Computed values

SrAl2TiO6 (P4/mmm) by rigid-ion Morse (force field) -> unit cell volume 103.5 Å³, number of formula units Z 1
Ga8Te2Se3S3 (P3m1) by PET-MAD-S 1.6+D3(BJ) (machine-learned potential) -> volume of the unit cell 392.9 Å³, number of formula units Z 1
tetragonal CaTiO3 perovskite by DFT-r2SCAN -> volume of the conventional unit cell 223.6 Å³, number of atoms in the cell 20
Ca3Ta2O8 (R-3m) by DFT-PBEsol -> cell volume (hexagonal axes) 557.6 Å³, number of atoms in the cell 39, volume per atom 14.30 Å³